Within HSE06, Y3BiO2S4 (Cm) (remark: doubtful: it includes the strain energy of another functional's geometry) is found to have a mixing energy relative to Bi2OS2 and Y2OS2 in the Ibam structure of 10.20 meV atom⁻¹.
Ca3Bi2Te6 (R-3m) was studied in r2SCAN+rVV10, where its incompressibility equals 34 GPa.
Sc3NiIr2 (P4/mmm) was studied in r2SCAN, where its g(EF) equals 0.45 per eV per atom.
Within r2SCAN with HSE06 band edges, monoclinic Ga2Se3 is found to have a Fermi-level limit for hole doping measured upward from the top of the valence band of -0.02 eV and an EC − EF at the n-type dopability limit of 0.01 eV.
Within r2SCAN, the (10-14) surface plane of dolomite-type SrMg(CO3)2 is found to have a γ_surf of 0.50 J/m².
Cu5Au2Zn4 (C2/m) was studied in r2SCAN, where its C11 equals 192 GPa, its C12 equals 130 GPa, its C13 equals 97.0 GPa, its C22 equals 157 GPa, its C23 equals 131 GPa and its C33 equals 196 GPa.
ordered Zr0.75Ti0.25Sb (R3) was studied in r2SCAN, where its unscreened Drude ħω_p equals 3.59 eV, its energy of the lowest plasmon mode equals 17.25 eV, its fraction of incident sunlight absorbed by an opaque specimen equals 50 %, its T_lum (film thickness 10 nm) equals 26 %, its hyperbolic window width equals 0.00 eV and its average interband dielectric loss factor ε″ over the 800–2500 nm band equals 20.
LaTi2Rh2 (I4/mmm) was studied in r2SCAN, where its heat of formation equals -0.69 eV per atom.